Simulation summary

| Compound | Space group | Theory | Remark | Result |
|---|---|---|---|---|
| BiMg2TaO6 | R3 | r²SCAN | - | net moment 0.00 μB/formula unit |
| MoTeS₄ | P2/m | r²SCAN+rVV10 | another spin order may be lower | magnetic moment per formula unit 2.00 μB |
| Li₃Ag₂ | Cmcm | r²SCAN+rVV10 | - | net magnetisation 0.00 μB per formula unit |
| YMgGe | P6̄2m | r²SCAN | - | total spin moment 0.92 μB per formula unit |